DFT results

According to r2SCAN, AuPd3Fe [C2/c] has a states at Fermi level with spin-orbit coupling of 0.59 per eV per atom.
According to r2SCAN, NiAs-type rhodium monotelluride has a states at Fermi level with spin-orbit coupling of 0.58 per eV per atom.
According to r2SCAN, Au4ScLa [P4/mmm] has a states at Fermi level with spin-orbit coupling of 0.46 per eV per atom.
At the r2SCAN level, GaPd6Hf [P4/mmm] shows a states at Fermi level with spin-orbit coupling of 0.30 per eV per atom.
At the r2SCAN level, CuAg2TeS4 [I-4] shows a states at Fermi level with spin-orbit coupling of 0.55 per eV per atom.
According to r2SCAN+rVV10, Sn2LaTe4 [Cmcm] has a states at Fermi level with spin-orbit coupling of 0.48 per eV per atom.
According to r2SCAN, Al4HfC4 [P-3m1] has a states at Fermi level with spin-orbit coupling of 0.12 per eV per atom and a cohesive energy with spin-orbit coupling of 6.06 eV/atom.
At the r2SCAN level, Pt3GaB [P21/m] shows a states at Fermi level with spin-orbit coupling of 0.24 per eV per atom.
According to r2SCAN+rVV10, ThCeLi2Te4 [P2/m] has a states at Fermi level with spin-orbit coupling of 0.56 per eV per atom.
According to r2SCAN, ZnPt5Nb [P4/mmm] has a states at Fermi level with spin-orbit coupling of 0.37 per eV per atom and a cohesive energy with spin-orbit coupling of 5.35 eV/atom.
According to r2SCAN, IrRhTi4 [P4/mmm] has a states at Fermi level with spin-orbit coupling of 0.38 per eV per atom and a cohesive energy with spin-orbit coupling of 5.76 eV/atom.
According to r2SCAN, PtMg2SrSi [I4mm] has a states at Fermi level with spin-orbit coupling of 0.36 per eV per atom.
According to r2SCAN, Ir9V2Ti [P4/mmm] has a states at Fermi level with spin-orbit coupling of 0.48 per eV per atom and a cohesive energy with spin-orbit coupling of 6.58 eV/atom.
At the r2SCAN+rVV10 level, TlHgAuTe2 [P2/c] shows a states at Fermi level with spin-orbit coupling of 0.03 per eV per atom.
According to r2SCAN, La2Rh5SnB2 [P4/mbm] has a states at Fermi level with spin-orbit coupling of 0.32 per eV per atom.
At the r2SCAN level, Th2PuP3 [Immm] shows a states at Fermi level with spin-orbit coupling of 0.52 per eV per atom.
At the r2SCAN level, SnCu4Sb [F-43m] shows a states at Fermi level with spin-orbit coupling of 0.29 per eV per atom.
According to r2SCAN, NbHf5C6 [C2/m] has a states at Fermi level with spin-orbit coupling of 0.17 per eV per atom and a cohesive energy with spin-orbit coupling of 7.87 eV/atom.
At the r2SCAN level, AgAu4Ga2 [C2/m] shows a states at Fermi level with spin-orbit coupling of 0.25 per eV per atom.
According to r2SCAN, Sr2RhPd3Sb4 [P-4m2] has a states at Fermi level with spin-orbit coupling of 0.51 per eV per atom.
According to r2SCAN+rVV10, IrBa5Sb2 [Pnma] has a states at Fermi level with spin-orbit coupling of 0.20 per eV per atom.
According to r2SCAN, Ta6Bi2O19 [P63/mcm] has a states at Fermi level with spin-orbit coupling of 0.011 per eV per atom.
At the r2SCAN+rVV10 level, SrYBi [I4/mmm] shows a states at Fermi level with spin-orbit coupling of 0.53 per eV per atom.
According to r2SCAN, IrV7 [I4/mmm] has a states at Fermi level with spin-orbit coupling of 0.90 per eV per atom and a cohesive energy with spin-orbit coupling of 5.16 eV/atom.
At the r2SCAN level, Ra2SmReO6 [Fm-3m] (remark: 4f levels left out) shows a states at Fermi level with spin-orbit coupling of 0.34 per eV per atom.
At the r2SCAN level, Sn4Ga4Sr3 [Immm] shows a states at Fermi level with spin-orbit coupling of 0.32 per eV per atom.
At the r2SCAN level, Sn5Co6Y3 [Immm] shows a states at Fermi level with spin-orbit coupling of 0.64 per eV per atom.
At the r2SCAN level, Zn4HfSr [P6/mmm] shows a states at Fermi level with spin-orbit coupling of 0.37 per eV per atom.
According to r2SCAN, PdPt2Ag6 [C2/m] has a states at Fermi level with spin-orbit coupling of 0.34 per eV per atom.
At the r2SCAN level, Mo6WNb [P4/mmm] shows a states at Fermi level with spin-orbit coupling of 0.41 per eV per atom.
At the r2SCAN level, InPtScLi [F-43m] shows a states at Fermi level with spin-orbit coupling of 0.64 per eV per atom.
At the r2SCAN+rVV10 level, La5Au2N2 [Ima2] shows a states at Fermi level with spin-orbit coupling of 0.66 per eV per atom.